C8H20Br2CoO6 (P-1) by r2SCAN+rVV10 => vibrational contribution to the entropy at 50 K 56 J/(mol K), vibrational contribution to the entropy at 100 K 148 J/(mol K), vibrational contribution to the entropy at 200 K 296 J/(mol K), vibrational contribution to the entropy at 298 K 418 J/(mol K), vibrational contribution to the entropy at 600 K 733 J/(mol K), vibrational contribution to the entropy at 1000 K 1054 J/(mol K)
DyNiBi (F-43m) by r2SCAN => vibrational contribution to the entropy at 50 K 15.3 J/(mol K), vibrational contribution to the entropy at 100 K 46.5 J/(mol K), vibrational contribution to the entropy at 200 K 91.5 J/(mol K), vibrational contribution to the entropy at 298 K 120.0 J/(mol K), vibrational contribution to the entropy at 600 K 171.3 J/(mol K), vibrational contribution to the entropy at 1000 K 209.4 J/(mol K)